Simulation summary

the Si(111)/Nb3Ga2 interface was studied in r2SCAN with HSE06 band edges (remark: this method failed its lab check), where its ΦBn equals 0.39 eV and its ΦBp equals 0.73 eV.
Within rev-vdW-DF2, V2Sn3S6Se4 (space group P3m1, No. 156) (+3% uniaxial strain parallel to [11-20]) (remark: doubtful: the cells may differ in a second way, such as a distortion that only some of them made, so their differences needn't come from the stated change) is found to have a near-Fermi-level density of states (DOS, window half-width ≈ 0.4 eV) of 0.425 states/eV per atom.
InP3O9 (space group Cc, No. 9) (absolute temperature 300 K) was studied in r2SCAN, where its 50% thermal conductivity accumulation frequency at 100 nm grain size equals 53 cm^-1 and its 90% thermal conductivity accumulation frequency at 100 nm grain size equals 355 cm^-1.
Within r2SCAN, NbNi6Al (space group P-6m2, No. 187) is found to have an Al quadrupolar coupling constant CQ (absolute value) of 0.464 MHz and a highest pure quadrupole resonance frequency of aluminum of 0.139 MHz.
Within r2SCAN, Li6Sr3Ta2O11 (space group Pmma, No. 51) (absolute temperature 300 K) is found to have a κL,a of 2.5 W m-1 K-1, a LTC along the b-axis of 2.6 W m-1 K-1 and a lattice thermal conductivity κl in the c direction of 2.2 W m-1 K-1.
Pb6S5 (space group C2/m, No. 12) was studied in r2SCAN+rVV10, where its absorptive part of the interband relative permittivity at 0.5 eV equals 26, its absorptive part of the interband relative permittivity at 0.75 eV equals 23, its absorptive part of the interband relative permittivity at 1 eV equals 27, its absorptive part of the interband relative permittivity at 1.25 eV equals 18, its absorptive part of the interband relative permittivity at 1.5 eV equals 12 and its absorptive part of the interband relative permittivity at 2 eV equals 7.5.
the orthorhombic PbBi2S4(001)/cubic Ge(100) interface was studied in r2SCAN+rVV10, where its minimum atom–atom distance between film and substrate equals 2.32 angstrom and its interfacial dipole shift equals -0.0186 eV.
Within r2SCAN, CaPd2In2 (space group P4/nmm) is found to have a bulk resistivity times mean free path along the axis where the product is largest of 23.8 ×10⁻¹⁶ Ω m².
Within HSE06, K2DyBiS4 (space group P2/m, No. 10) (remark: 4f levels left out) is found to have a calculated minimum direct band gap of 2.99 eV.
LaScMgZn (space group P4mm, No. 99) was studied in r2SCAN, where its Sc quadrupolar coupling constant CQ (absolute value) equals 11.9 MHz, its highest pure quadrupole resonance frequency of scandium equals 2.55 MHz, its Vzz at the Mg nucleus equals -0.31 ×10²¹ V/m², its magnesium electric field gradient (EFG) asymmetry parameter equals 0.00, its Mg quadrupolar coupling constant CQ (absolute value) equals 1.48 MHz and its highest pure quadrupole resonance frequency of magnesium equals 0.445 MHz.
Within r2SCAN, AgZn2GaO4 (space group I-42m, No. 121) is found to have a highest LO frequency of the IR-active modes of 664 cm^-1.
Within DD-RSH-CAM, P2O5 (space group Fdd2, No. 43) is found to have a calculated lowest direct band-to-band transition energy minus band gap in DD-RSH-CAM of 0.00 eV.
Within r2SCAN+U, K2CoSiO4 (space group Pca2_1, No. 29) is found to have an enthalpy of formation of -2.29 eV per atom.
Within r2SCAN, NaCaTlPb (space group F-43m, No. 216) is found to have a 6p-projected electron count per Pb site in the occupied bands of 3.3 and an EF-referenced center of mass of the occupied Pb 6p partial DOS of -1.40 eV.
a (20-1)-oriented Ag3P11 surface (space group Cm, No. 8) (terminated by 2 P over P and Ag, from the bulk band edges) was studied in r2SCAN, where its VBM depth below vacuum equals 5.08 eV.
Within r2SCAN+U, CsCo(SO4)2 (space group P-1) is found to have a distance between the nearest sulfur and oxygen atoms of 1.45 angstrom, a distance between the nearest cobalt and oxygen atoms of 1.92 angstrom and a distance between the nearest cesium and oxygen atoms of 3.09 angstrom.
Within HSE06, an antimony monovacancy in SbAsSe3 (space group Pnma, No. 62) is found to have a (-1/-3) thermodynamic transition level above the valence band edge of 0.44 eV and a (-1/-3) thermodynamic transition level below the conduction band edge of 0.49 eV.
Within r2SCAN, CaMn2Al10 (space group Cmcm) is found to have a Fermi-level density of states of 0.39 per eV per atom.
Within r2SCAN+rVV10, C8H20Cu3N2O14P4 (space group P-1, No. 2) is found to have a 2p-projected electron count per N site in the occupied bands of 3.5, a DOS-weighted average of E − E_VBM over occupied N 2p states of -7.38 eV, a 1s-projected electron count per H site in the occupied bands of 0.6, a DOS-weighted average of E − E_VBM over occupied H 1s states of -5.90 eV, a 3d-projected electron count per Cu site in the occupied bands of 9.2 and a DOS-weighted average of E − E_VBM over occupied Cu 3d states of -1.91 eV.
Within r2SCAN, Yb(CO3)(OH) (space group P2_12_12_1, No. 19) is found to have a distance between the nearest hydrogen and oxygen atoms of 0.97 angstrom, a distance between the nearest carbon and oxygen atoms of 1.27 angstrom and a distance between the nearest ytterbium and oxygen atoms of 2.23 angstrom.
the hexagonal Pt2B(10-10)/hexagonal Ru(10-10) interface, coincidence cell 3 was studied in r2SCAN+rVV10, where its work of separation W_sep equals 4.37 J m⁻², its minimum atom–atom distance between film and substrate equals 2.07 angstrom and its contact potential difference equals 0.640 eV.
Within r2SCAN+U, MnPtTeO6 (space group P-31c, No. 163) (absolute temperature 300 K) is found to have a wavenumber below which vibrational modes carry 50% of the heat current of 71 cm^-1 and a wavenumber below which vibrational modes carry 90% of the heat current of 145 cm^-1.
MgZn3S2Se2 (space group R3m, No. 160) was studied in r2SCAN+rVV10, where its mean atomic volume equals 21.7 Å³/atom.
La2Cu4AgAl3 (space group P-4m2, No. 115) was studied in r2SCAN, where its mean atoms-in-molecules (AIM) basin volume for La equals 22.4 Å³, its mean atoms-in-molecules (AIM) basin volume for Cu equals 21.3 Å³, its mean atoms-in-molecules (AIM) basin volume for Ag equals 20.9 Å³ and its mean atoms-in-molecules (AIM) basin volume for Al equals 13.1 Å³.
Within r2SCAN, Sc2TeO6 (space group P321, No. 150) (absolute temperature 600 K) is found to have a single-grain lattice thermal conductivity κl (a axis, 100 nm grain) of 2.9 W m-1 K-1, a b-axis lattice thermal conductivity of a single 100 nm grain of 2.9 W m-1 K-1 and a lattice thermal conductivity κL of an individual 100 nm crystallite along the c axis of 3.2 W m-1 K-1.
Within r2SCAN+rVV10, InMoS2 (space group P6_3/mmc, No. 194) is found to have a CIELAB lightness L* of 66, an a* of -2, a b* value of -3 and a chroma (C*ab) of 4.
Within r2SCAN+U, Cs2CoF4 (space group I4/mmm) is found to have an enthalpy of formation of -2.74 eV per atom.
A manganese dopant on a rhenium site in ReAgF6 (space group R-3, No. 148) (substituted fraction x = 1/4) was studied in HSE06, where its near-Fermi-level density of states (DOS, window half-width ≈ 0.4 eV) equals 0.172 states/eV per atom, its spin polarization around the Fermi energy equals 85.24 %, its net μ_spin per cell equals 8 μB and its maximum local spin moment equals 2.721 μB.
AuScS2 (space group R-3m, No. 166) was studied in r2SCAN+rVV10, where its shear modulus equals 17 GPa and its Young's modulus E equals 48 GPa.
Cs2Ba2NpO6 (space group C2/m, No. 12) was studied in r2SCAN+U, where its distance between the nearest neptunium and oxygen atoms equals 2.08 angstrom, its distance between the nearest barium and oxygen atoms equals 2.65 angstrom and its distance between the nearest cesium and oxygen atoms equals 3.02 angstrom.
AsOF (space group Pna21) was studied in r2SCAN+rVV10, where its me* along a equals 1.3 m_e, its electron effective mass along the b axis equals 1.6 m_e and its electron mass parallel to the c-axis equals 1.7 m_e.
Within r2SCAN with HSE06 band edges, a native vanadium interstitial in LaV2O6(IO3) (space group Pbcm, No. 57) (chemical potentials set by the host's decomposition products) (remark: further charges may be stable) is found to have a formation energy E_f of the defect with charge +1 for a Fermi level at the top of the valence band of 3.36 eV.